{"formula": "Ru6BSi2", "sg": "P-62m", "xc": "PBEsol+DMFT", "linear specific heat coefficient γ [mJ/(mol K²)]": 19.998}